Calculated properties

| compound | symmetry | functional | DOS at the Fermi level [per eV per atom] |
|---|---|---|---|
| Sr2Pt4InGe3 | P-4m2 | r2SCAN meta-GGA | 0.51 |
| Ni8As | I4/mmm | r2SCAN meta-GGA | 0.89 |
| tetragonal Y$_{2}$Pt$_{3}$AgAl$_{4}$ | P$\bar{4}$m2, no. 115 | r2SCAN meta-GGA | 0.57 |
| cubic Ba$_{2}$CaPtO$_{6}$ | Fm$\bar{3}$m, no. 225 | r2SCAN meta-GGA | 0.31 |
| orthorhombic La$_{2}$CuSe | Cmcm, no. 63 | r2SCAN+rVV10 | 0.86 |
| tetragonal NiSiAsO | P4/nmm, no. 129 | r2SCAN meta-GGA | 0.49 |
| orthorhombic Y$_{3}$Zn$_{4}$Sn$_{4}$ | Immm, no. 71 | r2SCAN meta-GGA | 0.29 |
| rhombohedral MnTa$_{4}$S$_{10}$ | R3m, no. 160 | r2SCAN+rVV10 | 0.48 |